First-principles data

Within GGA-PBE, Re2MoO9 [Cmmm] is found to have a conventional cell volume of 361.8 Å³, a number of atoms in the cell of 24 and a volume per atom of 15.07 Å³.